Rb2Li2PtSe3 (Immm); HSE06 hybrid DFT; calculated bandgap: 1.93 eV
M-Nb2O5; HSE06 hybrid DFT; calculated bandgap: 2.85 eV [experimental value: Nb2O5 (phase not stated): band gap 3.48 eV]
CsU2Se6 (Immm); r²SCAN+rVV10; calculated bandgap: 0.00 eV
MgTiO3 (C2/m); DFT (PBEsol); low-frequency dielectric constant: 25.3 [experimental value: MgTiO3 (R-3): static permittivity 16]
AlB2P2As (I-4m2); DFT (PBEsol); harmonic average of the effective mass of holes over crystal directions: 0.280 m₀; G_Hill: 88.12 GPa; Hill Young's modulus EH: 213.6 GPa; elastic stiffness c11: 253.3 GPa; elastic stiffness c12: 31.67 GPa
ordered CsIn0.5Al0.5Cl3 (Fm-3m); r²SCAN+rVV10; ω_max(Γ) without LO-TO splitting: 317 1/cm; phonon frequency ω of the strongest Raman-active mode with 120 < ω < 400 cm⁻¹: 299 1/cm; Raman scattering efficiency of the strongest peak in the 120–400 cm⁻¹ range: 462.9 10⁻⁹ per cm and steradian; combined scattering efficiency of all Raman peaks from 120 to 400 cm⁻¹ (longitudinal optical phonons omitted): 877.9 10⁻⁹ per cm and steradian; integrated intensity of the strongest Raman peak between 120 and 400 cm⁻¹ relative to the whole spectrum: 53 %
In2GaSb3 (P3m1); r2SCAN meta-GGA; electronic DOS in a window of about ±0.4 eV centered on the Fermi energy: 0.033 states/eV per atom
ScAlO3 (R32); PBE0; calculated widest band gap in the vicinity of the Fermi level: 7.133 eV; calculated gap between the highest occupied and lowest unoccupied levels: 7.133 eV
LuYSb2 (R-3m); DFT (PBEsol); 300 K nanowire resistivity for a square cross section 8 nm on a side: 75.5 μΩ-cm
NaCl-type BaS; DFT (PBE); low-frequency dielectric constant: 14.9 [experimental value: static permittivity 11.3]
Ga17In19N36:Sr (20 nm thick); VASP (PBE); energy of the defect level above the VB edge: 0.4096 eV; log₁₀ τ_SRH: -4.28 s
BaYCuCoO5 (P4/nmm); r2SCAN meta-GGA; crystal density: 6.32 g/cc; decomposition energy (negative if stable): 19 meV per atom; cohesive energy: 5.51 eV per atom
UIr2Be2 (I4/mmm); DFT (PBEsol); f-electron excitation energy to the unoccupied bands in the Hubbard-I approximation: 2.7 eV
ZrPdSb (Pnma); r2SCAN meta-GGA; crystal density: 8.97 g/cc; decomposition energy (negative if stable): 29 meV per atom; cohesive energy: 4.92 eV per atom; DOS at EF: 0.41 per eV per atom
TaOCl2 (C2/m); r²SCAN, of the electrons alone, at long wavelengths; optical index n: 2.113; linear birefringence: 0.554
CdZn2SSe2 (P3m1); r2SCAN meta-GGA; low-frequency dielectric constant: 9.4
BaGe2 (P4_2/mmc); r2SCAN meta-GGA; enthalpy of formation: -0.56 eV per atom
KAuO (I4/mmm); r²SCAN+rVV10; cell volume per atom: 21.1 A^3/atom
TaSiC2 (P-6m2); DFT (PBEsol); lowest Γ-point phonon frequency excluding acoustic modes (imaginary reported as negative): -197.6 1/cm
rock-salt ZrS (Fm-3m); r2SCAN meta-GGA; crystal density: 5.74 g/cc; decomposition energy (negative if stable): 298 meV per atom; cohesive energy: 5.88 eV per atom; DOS at EF: 0.66 per eV per atom
Ba2La7In3O3 (Cmmm), (010) surface, another cut; DFT (PBE); surface formation energy: 0.66 J/m^2
SrCa3Cu (Cmcm); r2SCAN meta-GGA; crystal density: 2.42 g/cc; decomposition energy (negative if stable): 53 meV per atom; cohesive energy: 2.38 eV per atom; DOS at EF: 1.07 per eV per atom
Pt5GaP (P4/mmm); DFT (PBEsol); elastic stiffness c33: 367.9 GPa; elastic stiffness c44: 69.09 GPa; νH: 0.359; polycrystalline longitudinal elastic wave velocity vl: 4.510 km/s; transverse sound velocity vt of the polycrystalline aggregate: 2.117 km/s; Debye temperature (elastic): 288.5 K
WAlN2 (P3m1); r2SCAN meta-GGA; electronic DOS in a window of about ±0.2 eV centered on the Fermi energy: 0.650 states/eV per atom; mean carrier speed at the Fermi energy: 2.417 10⁵ m/s; isotropically averaged Drude plasma energy: 3.415 eV; free-carrier plasma energy in the ab plane: 3.220 eV; free-carrier plasma energy in the c direction: 3.776 eV; ρ0λ averaged over transport directions: 11.84 10⁻¹⁶ Ω m²
Ca3NSb (Pm-3m); DFT (PBEsol); electron band mass: 0.14 m₀
AlWRuC (P-6m2); DFT (PBEsol); calculated bandgap: 0.00 eV
Ti2Sb (I4/mmm); r2SCAN meta-GGA; degree of current spin polarization (negative when minority-spin dominated): 0.0 %; min. plasma freq. over all directions: 2.07 eV; intraband plasma frequency maximised over crystal directions: 2.07 eV; resistivity scaling figure of merit ρ0 × λ: 27.0 10⁻¹⁶ Ω m²; ρ0λ along the optimal transport axis: 26.1 10⁻¹⁶ Ω m²; resistivity × electron MFP, worst axis: 27.4 10⁻¹⁶ Ω m²
GaAs, +3% uniaxial deformation along [001]; PBE0; calculated direct band gap: 1.736 eV [experimental value: unstrained GaAs (sphalerite, F-43m): band gap 1.43 eV (at Γ)]
NaAlO2 (Fd-3m); r²SCAN, of the electrons alone, at long wavelengths; optical index n: 1.553; linear birefringence: 0.000 [experimental value: NaAlO2 (Pna21): refractive index 1.566 (at 589 nm)]
body-centered cubic Na; DFT (PBEsol); elastic stiffness c44: 6.22 GPa; νH: 0.342 [experimental value: C44 4.19 GPa (single crystal, 299 K, low reliability), Poisson's ratio 0.34]
ordered Si0.5Ge0.5 (P-6m2), ε_biax = -3.6% in the (10-10) plane, all other strains zero; Tersoff (force field); strain energy: 39.65 meV per atom; avg. in-plane stress (+ = tension): -8.946 GPa
Ta3V2WSi (Cmm2); r2SCAN meta-GGA; B0: 223 GPa